DFT results

Holes in TlIO3 (R3m) was studied in r²SCAN with spin–orbit coupling, where its maximum power factor divided by relaxation time at 300 K equals 5.7 ×10¹⁰ W/(m K² s), its maximum power factor divided by relaxation time at 600 K equals 24 ×10¹⁰ W/(m K² s) and its maximum power factor divided by relaxation time at 900 K equals 39 ×10¹⁰ W/(m K² s). CaY2Te2Se2 (P2/m, no. 10) was studied in r²SCAN+rVV10, where its elastic tensor component C44 equals 27.8 GPa, its elastic tensor component C55 equals 30.3 GPa, its elastic tensor component C66 equals 32.0 GPa, its elastic tensor component C15 equals -9.8 GPa, its elastic tensor component C25 equals 9.0 GPa and its elastic tensor component C35 equals -5.0 GPa. Pd15AuBi4 (P4/mmm, no. 123) was studied in DFT-r2SCAN, where its volume equals 16.9 Å3/atom. Zr5C3As2 (R-3m, no. 166) was studied in DFT-r2SCAN, where its electric field gradient Vzz at As equals -3.59 ×10²¹ V/m², its EFG asymmetry parameter η at the As site equals 0.00, its magnitude of e²qQ/h at the As site equals 27.0 MHz and its highest-frequency As NQR line equals 13.5 MHz. Within r²SCAN+rVV10, příbramite (copper antimony diselenide) (Pnma, no. 62) is found to have an elastic tensor component C44 of 24.0 GPa, an elastic tensor component C55 of 22.2 GPa and an elastic tensor component C66 of 24.1 GPa. Within r²SCAN with spin–orbit coupling, mobile electrons in strontium carbide-II (C2/c, no. 15) is found to have an absolute Seebeck coefficient S(T = 600 K) at doping level N = 1e+18 cm⁻³ of -518 μV K⁻¹, an absolute Seebeck coefficient S(T = 600 K) at doping level N = 1e+19 cm⁻³ of -322 μV K⁻¹ and an absolute Seebeck coefficient S(T = 600 K) at doping level N = 1e+20 cm⁻³ of -142 μV K⁻¹. rhombohedral aluminum carbide (+2.4% uniaxial strain along [11-20]) was studied in DFT-HSE06, where its theoretical bandgap energy equals 1.84 eV. In experiments on unstrained Al4C3 (R-3m), the band gap is 2.0 eV (approximate value). Co2AlSi (P4/mmm, no. 123) was studied in DFT-r2SCAN, where its N_3d(EF) of Co in states/(eV·Co atom) equals 0.28, its N_3p(EF) of Al in states/(eV·Al atom) equals 0.12 and its N_3p(EF) of Si in states/(eV·Si atom) equals 0.14. Ni2CoSi (P4/mmm, no. 123) was studied in r²SCAN with spin–orbit coupling, where its orbital moment μL of Co for spins parallel to the c axis equals 0.050 Bohr magnetons, its orbital moment of Ni for a-axis magnetisation equals 0.010 Bohr magnetons and its orbital moment of Co for a-axis magnetisation equals 0.043 Bohr magnetons. Within DFT-r2SCAN, NpOSe (P4/nmm, no. 129) is found to have an average QTAIM atomic volume of Np of 17.1 Å3, an average QTAIM atomic volume of O of 10.8 Å3 and an average QTAIM atomic volume of Se of 25.3 Å3. carobbiite (potassium fluoride) (+0.8% biaxial strain in the (111) plane) was studied in PET-OMAD-S (machine-learned potential), where its ΔE vs. the undeformed cell equals 0.389 meV per atom and its mean in-plane stress (negative in compression) equals 0.410 GPa. V3SBr4Cl3 (Cm) was studied in DFT-HSE06, where its theoretical Eg^dir equals 2.38 eV. niobium arsenide (I4_1md, no. 109) was studied in DFT-r2SCAN, where its net magnetic moment μ equals 0.00 Bohr magnetons per atom. Lu24Cu23BO72 (P-1) was studied in r²SCAN+U, where its formation energy per atom equals -2.28 eV/atom. Within DFT-r2SCAN, amorphous Fe56Nb16Ta12Si16 (at.%) (remark: a learned potential made the glass) is found to have a constant-volume specific heat (harmonic approximation, 500 K) of 0.333 J g⁻¹ K⁻¹ and a constant-volume specific heat (harmonic approximation, 600 K) of 0.337 J g⁻¹ K⁻¹. strontium manganese pyrophosphate (P2_1/c, no. 14) was studied in r²SCAN+U, where its magnitude of e²qQ/h at the Mn site equals 50.8 MHz and its highest-frequency Mn NQR line equals 14.9 MHz. MgCdSTe (R3m, no. 160) (+2% biaxial strain in the (0001) plane) was studied in PET-OMAD-S (machine-learned potential), where its volume equals 29.0 Å3/atom. Within r²SCAN+rVV10, GaSe(0001) (P6_3/mmc) grown on Ta2O5(110) (C2/c) is found to have a work of separation of 0.414 J m⁻², a shortest film–substrate distance of 2.90 Å and a dipole potential step across the interface of -0.832 eV. Within r²SCAN with HSE06 band edges, the V_{Sc} defect in 3R-AgScO2 (remark: further charges may be stable) is found to have a ZPL of the conduction-band-to-defect transition (initial charge state -2) of 2.56 eV, a relaxation energy E_rel (electron capture, initial charge -2) of 0.54 eV, a mean energy of the phonons coupled to electron capture by a center of charge -2 of 53 meV, a lower bound on the HR factor for electron capture at charge -2 of 10.1, a classical electron capture barrier for charge state -2 of 1.89 eV and a peak photon energy emitted if electron capture by the -2 charge state is radiative of 2.02 eV. Within r²SCAN with spin–orbit coupling, MgSb4Te7 (P-3m1, no. 164) (remark: The undoped crystal's own electrons and holes change the coefficient by 10 μV/K or more up to 10¹⁸ per cm³ at 300 K, up to 10¹⁹ at 600 K and up to 10²⁰ at 900 K, and the second set's often at heavier doping and lower temperature too. Those values, of which some even have their sign reversed, hang on the gap, and on giving electrons and holes the same relaxation time. r2SCAN can close a real gap. HSE06 gives these bands a gap of 0.12 eV) is found to have a ratio of electrical conductivity to relaxation time at 300 K without doping of 0.31 ×10¹⁸ per Ω m s, a ratio of electrical conductivity to relaxation time at 600 K without doping of 0.93 ×10¹⁸ per Ω m s and a ratio of electrical conductivity to relaxation time at 900 K without doping of 1.7 ×10¹⁸ per Ω m s. Zn3InAlO6 (R3m, no. 160) (at 600 K) was studied in DFT-r2SCAN, where its phonon thermal conductivity equals 11 W/(m K), its monoisotopic lattice thermal conductivity equals 11 W/(m K), its lattice thermal conductivity κL for 100 nm grains equals 7.0 W/(m K), its thermal diffusivity due to phonons equals 3.3 mm²/s, its heat capacity at constant volume (Cv) equals 3.36 MJ/(m³ K) and its heat-capacity-weighted anharmonic linewidth (% of frequency) equals 2.4. C12H20N6O2 (P-1, no. 2) was studied in r²SCAN+rVV10, where its elastic tensor component C24 equals -2.8 GPa, its elastic tensor component C25 equals 0.2 GPa, its elastic tensor component C26 equals -3.4 GPa, its elastic tensor component C34 equals 3.9 GPa, its elastic tensor component C35 equals 3.7 GPa and its elastic tensor component C36 equals 1.0 GPa. Within r²SCAN with spin–orbit coupling, holes in Ge2TeS2 (Cc) is found to have a maximum power factor divided by relaxation time at 300 K with a Seebeck coefficient magnitude of at least 100 μV/K of 10 ×10¹⁰ W/(m K² s). a (0 0 1)-oriented cesium tetrathiotungstate surface (Pnma, no. 62) (Cs-terminated, with 2 S beneath, from the bulk band edges) was studied in r²SCAN+rVV10, where its surface electron affinity (EA) equals 2.82 eV. CrNb4S8 (P6_3/mmc, no. 194) was studied in DFT-r2SCAN, where its per cent change in a-axis length for a unit-cell volume change of 1 per cent equals 0.24 and its Δc/c0 in percent at a ΔV/V0 of 1% equals 0.52. Within DFT-r2SCAN, pyrochlore yttrium iridate is found to have a mean phonon frequency of 358 cm^-1, a TD derived from the average phonon frequency of 686 K, a width of the widest forbidden frequency range between phonon bands of 28 cm^-1, a zero-point energy correction of 66.5 meV per atom and an isochoric specific heat capacity (298 K) of 0.311 J g⁻¹ K⁻¹. Mg3ZrCu4 (R-3m, no. 166) was studied in DFT-r2SCAN, where its unscreened intraband plasma energy equals 4.56 eV, its lowest of the three principal unscreened plasma energies equals 4.11 eV, its position of the lowest plasmon resonance equals 13.82 eV, its −Re(ε)/Im(ε) at a wavelength of 633 nm equals 0.51, its solar absorptivity of the opaque material equals 33 % and its luminous transmittance of a 10 nm thick film equals 30 %. a (0 1 0)-oriented Pb3SSe2 surface (P2_1/m, no. 11) (4.3 Å film) was studied in TASK, where its theoretical bandgap energy equals 2.64 eV. Within r²SCAN+rVV10 with HSE06 band edges, the single-layer BiOCl/TiN(100) interface (remark: this method failed a lab check: a barrier's change between two contacts, against spectra) is found to have a hole injection barrier of 4.12 eV. Within r²SCAN+rVV10, InGa3Sb4 (Pmn2_1, no. 31) is found to have a net magnetic moment μ of 0.00 Bohr magnetons per atom. Zr2WSi2 (P4/mbm, no. 127) was studied in PET-OMat-S (machine-learned potential), where its Voigt–Reuss–Hill shear modulus equals 114.9 GPa, its VRH Young's modulus equals 279.6 GPa, its elastic tensor component C11 equals 332.4 GPa, its elastic tensor component C12 equals 105.6 GPa, its elastic tensor component C13 equals 92.29 GPa and its elastic tensor component C33 equals 250.4 GPa. Within r²SCAN+U, SrZnNiO3 (C2/m) is found to have a theoretical Eg^dir of 1.69 eV.